Simulation summary

formula  space group  method  unit cell volume [Å³]  number of formula units Z
trigonal MgTiN2  P3m1  DFT-PBE  44.32  1